DFT results

## BGa3P4 (P-4m2)
DFT-LDA results
unit cell volume (8 atoms): 138.5 Å³
volume per atom: 17.32 Å³

## CuNaS3Zr (Cmcm)
r²SCAN+rVV10 results
conventional cell volume: 459.6 Å³
number of atoms in the cell: 24
volume per atom: 19.15 Å³